First-principles data

1. Ba3AsClBr2 (space group P4/mmm): DFT (LDA) unit cell volume 261.1 Å³, number of formula units Z 1, volume per atom 37.30 Å³
2. Ag3Zn3Al2 (space group C2/m): DFT-r2SCAN volume of the conventional unit cell (Z = 2) 255.0 Å³
3. rutile tin(IV) oxide (space group P4_2/mnm): DFT-PBEsol conventional cell volume 73.28 Å³, number of atoms in the cell 6, volume per atom 12.21 Å³
4. HfZr2SiO8 (space group C222): DFT-r2SCAN volume of the unit cell 303.2 Å³, number of formula units Z 2
5. Sr2HfTiO6 (space group Amm2): DFT (LDA) unit cell volume (20 atoms) 251.9 Å³
6. Rb2Ir3Pt7Si5 (space group C2): DFT-PBEsol cell volume 617.8 Å³, number of formula units Z 2
7. FeMn2CoNi8 (space group P-31m): DFT-PBEsol cell volume (Z = 1) 127.4 Å³
8. MnCo3 (space group R-3m): DFT-HSE06 unit cell volume (hexagonal axes, 12 atoms) 155.0 Å³, volume per atom 12.92 Å³
9. HfVTe4 (space group C2/m): r2SCAN+rVV10 conventional cell volume (Z = 2) 340.8 Å³, volume per atom 28.40 Å³
10. InHS (space group P-1): r2SCAN+D3(BJ) unit-cell volume 134.3 Å³, number of formula units Z 2, volume per atom 22.38 Å³
11. Al2Te2Se (space group Cmc21): r2SCAN+rVV10 unit-cell volume (20 atoms) 592.6 Å³
12. stannite-type copper zinc tin sulphide: AM05 cell volume (Z = 2) 313.3 Å³
13. Ge2OF5 (space group C2/m): DFT-PBEsol volume of the conventional unit cell 367.3 Å³, number of atoms in the cell 32
14. Ti2Ni4SnGa (space group P4/mmm): DFT-PBEsol unit cell volume 106.1 Å³, number of formula units Z 1
15. Re3N2S3 (space group P-62m): DFT-PBEsol volume of the unit cell (8 atoms) 99.61 Å³
16. InSnO3 (space group P-31m): HSE06+D3(BJ) unit-cell volume 166.8 Å³, number of atoms in the cell 10
17. ZrTiS4 (space group I-4m2): DFT-PBE conventional cell volume 267.8 Å³, number of atoms in the cell 12, volume per atom 22.32 Å³
18. Al5As4Sb (space group R3m): DFT (LDA) volume of the unit cell (hexagonal axes, 30 atoms) 704.5 Å³, volume per atom 23.48 Å³
19. In4Ga6ScAlN12 (space group Cm): GFN1-xTB (tight binding) volume of the unit cell (48 atoms) 662.4 Å³
20. Hf4PtPd (space group P4/mmm): DFT (LDA) volume of the conventional unit cell 109.7 Å³, number of formula units Z 1, volume per atom 18.29 Å³
21. Al2GaAs3 (space group I-4m2): DFT-PBEsol unit-cell volume (Z = 2) 275.9 Å³, volume per atom 22.99 Å³
22. Hf2N2S (space group P63/mmc): PET-OMAD-S (machine-learned potential) unit cell volume 138.9 Å³, number of atoms in the cell 10, volume per atom 13.89 Å³
23. Zr3O (space group C2/m): DFT-r2SCAN unit cell volume (Z = 4) 288.3 Å³
24. Mg3Al (space group I4/mmm): DFT-PBEsol conventional cell volume (8 atoms) 165.3 Å³, volume per atom 20.66 Å³
25. SnGe (space group P6_3/mmc): TPSS (remark: doubtful: it relaxed to a cell whose proportions differ from the given one's by over 8%) cell volume V 96.22 Å³, number of atoms in the cell 4
26. La3Rh2ZnGa2 (space group Imm2): DFT-PBEsol volume of the conventional unit cell 710.4 Å³, number of formula units Z 4
27. rhombohedral perovskite cesium triiodogermanate: DFT-r2SCAN volume of the conventional unit cell (hexagonal axes, 15 atoms) 661.3 Å³
28. BaTaO2F3 (space group P4/nmm): DFT-r2SCAN conventional cell volume (14 atoms) 197.5 Å³, volume per atom 14.11 Å³
29. Ni3Co2Pt (space group Pm): PET-OMat-S (machine-learned potential) volume of the conventional unit cell (Z = 2) 141.0 Å³
30. SrCaF4 (space group P4/mmm): DFT-r2SCAN conventional cell volume (18 atoms) 266.0 Å³
31. lead ferrotantalate (space group R3): r2SCAN+U cell volume V (hexagonal axes) 389.7 Å³, number of atoms in the cell 30
32. CaNiPtGe2 (space group I-4m2): DFT-r2SCAN volume of the unit cell (10 atoms) 176.6 Å³